Computed values

Hf3CdC (Cmcm), in the unit cell of Hf3AlC; r2SCAN meta-GGA; average nearest-neighbor distance: 2.387 Å; mean distance between the cadmium site and the 8 closest atoms: 2.929 Å
Zr2NbIr2 (Immm), in the unit cell of Zr2NbCo2; GGA-PBEsol; average nearest-neighbor distance: 2.547 Å; mean distance between the iridium site and the 3 closest atoms: 2.390 Å
MgLaIrSi2 (I-4m2), (100) surface, 8.2 Å film; r2SCAN meta-GGA; average nearest-neighbor distance: 2.580 Å; film thickness (nucleus to nucleus): 6.572 Å; minimum atomic pair distance r_min: 2.392 Å
NiPtBi3 (P21/m), +1.5% uniaxial deformation along [001], cell otherwise fixed; r2SCAN meta-GGA; average nearest-neighbor distance: 2.741 Å; shortest center-to-vertex distance in the Ni coordination polyhedron: 2.587 Å; distance from nickel to the furthest atom in its first coordination sphere: 2.872 Å
Sc2NiAs, (010)-oriented film, thickness t ≈ 9 Å (ordered-cell indices), Pt substitution at the outermost Ni sites; GGA-PBEsol; average nearest-neighbor distance: 2.589 Å; height difference Δz between the highest and lowest atoms: 7.753 Å; nearest-neighbour separation between a substitutional atom and the host film: 2.606 Å
Ti3Ni2Zn (P4/mmm), applied [001]–[110] shear of +1.5%; r2SCAN meta-GGA; average nearest-neighbor distance: 2.587 Å; shortest center-to-vertex distance in the Ni coordination polyhedron: 2.562 Å; distance from nickel to the furthest atom in its first coordination sphere: 3.113 Å
TlGeF2Br (P21/m), sheet, 2 layers; rVV10; average nearest-neighbor distance: 2.246 Å; height difference Δz between the highest and lowest atoms: 12.61 Å; avg. interlayer spacing: 7.167 Å
Sr3LiPd3 (Cmcm), applied [010]–[100] shear of +5.4%; r2SCAN meta-GGA; average nearest-neighbor distance: 2.850 Å; shortest center-to-vertex distance in the Sr coordination polyhedron: 3.034 Å; distance from strontium to the furthest atom in its first coordination sphere: 3.988 Å